Crystal	Symmetry	Functional	Remark	Result
fluorite-type NiSi₂	-	LDA+SOC	-	cell volume V 153.0 Å³; number of formula units Z 4; volume per atom 12.75 Å³
V2W2FeB4	C2/m	DFT-r2SCAN	-	unit cell volume (Z = 2) 175.9 Å³
B20 RuGe	P213	HSEsol	-	unit cell volume (8 atoms) 110.0 Å³
Sc₆Si₂BC	C2/m, no. 12	DFT-PBEsol	-	volume of the unit cell 348.0 Å³; number of formula units Z 2
Ti3FeIr2	P4/mmm	r2SCAN+rVV10	-	cell volume V 84.34 Å³; number of formula units Z 1
VInF₃	Pm3̄m, no. 221	r2SCAN+U	-	unit-cell volume (Z = 1) 73.40 Å³
Zn3Se2S	Cc	r2SCAN+rVV10	-	volume of the conventional unit cell 512.4 Å³; number of formula units Z 4
NiMnBaP₂	I4̄m2, no. 119	DFT-r2SCAN	-	unit-cell volume 194.3 Å³; number of formula units Z 2
Pt5Se4	P21/c	PBE0	-	volume of the conventional unit cell 333.2 Å³; number of formula units Z 2
Mg4Pt2PdAu	R-3m	r2SCAN+rVV10+SOC	-	cell volume V (hexagonal axes) 378.1 Å³; number of atoms in the cell 24; volume per atom 15.75 Å³
CrFeCoB4	Imm2	DFT-PBE	-	unit cell volume 107.7 Å³; number of formula units Z 2
NiS	Fm3̄m, no. 225	PET-OMat-S (machine-learned potential)	-	volume of the unit cell 105.6 Å³; number of formula units Z 4
Ga₇Mg₁₆TlP₈N₃₂	Cm, no. 8	r2SCANh	-	conventional cell volume (Z = 2) 1414 Å³
Y4ScRu3	P4/mmm	DFT-r2SCAN	-	unit cell volume (8 atoms) 177.0 Å³
CaCsAs	P4/nmm, no. 129	BLYP	-	volume of the unit cell (Z = 2) 237.5 Å³
AgF	P6₃/mmc, no. 194	DFT-r2SCAN	-	cell volume (4 atoms) 71.36 Å³
AlBN₂	Pmn2₁, no. 31	DFT-r2SCAN	-	unit cell volume 64.11 Å³; number of formula units Z 2
La2CuGe	Fm-3m	DFT-r2SCAN	-	unit cell volume 407.7 Å³; number of atoms in the cell 16
Sn₄Ge₃Si₃	Imm2, no. 44	GFN1-xTB (tight binding)	-	volume of the conventional unit cell 535.2 Å³; number of atoms in the cell 20; volume per atom 26.76 Å³
MgCdSe2	P-4m2	rVV10+SOC	-	unit cell volume 226.7 Å³; number of formula units Z 2; volume per atom 28.34 Å³
Zn₈SnMgO₁₀	P4̄, no. 81	DFT-PBEsol	-	conventional cell volume (Z = 1) 248.4 Å³
ZnCdSe₂	R3̄m, no. 166	PET-MAD-S 1.6 (machine-learned potential)	-	unit cell volume (hexagonal axes, 12 atoms) 249.7 Å³; volume per atom 20.81 Å³
Be₅CaN₄	I4̄, no. 82	DFT-PBE	-	conventional cell volume (Z = 2) 155.8 Å³
WTi	Cmm2, no. 35	r2SCAN+SOC	-	volume of the conventional unit cell 195.0 Å³; number of atoms in the cell 12
MnSb	P6₃/mmc, no. 194	DFT-r2SCAN	doubtful	unit cell volume (4 atoms) 86.77 Å³
MgLa2SiSe6	R-3	DFT-PBEsol	-	cell volume (hexagonal axes, Z = 3) 707.3 Å³
Zn₃CdO₄	Pm, no. 6	SevenNet-0 (machine-learned potential)	-	unit-cell volume 107.7 Å³; number of formula units Z 1
ZrY₂O₃	I4/mmm, no. 139	BEEF-vdW	-	cell volume 164.4 Å³; number of formula units Z 2
BiTa₅O	P4/mmm, no. 123	r2SCAN+rVV10	-	volume of the conventional unit cell 120.2 Å³; number of formula units Z 1; volume per atom 17.17 Å³
HgS	P6₃mc, no. 186	Stillinger-Weber (force field)	-	unit cell volume (Z = 4) 201.1 Å³; volume per atom 25.13 Å³
Ni₆CoSb	P4/mmm, no. 123	DFT-r2SCAN	-	cell volume 93.04 Å³; number of formula units Z 1
Ga₁₆CdMg₇Te₁₆Se₁₆	C2, no. 5	HSEsol	-	volume of the unit cell (112 atoms) 3154 Å³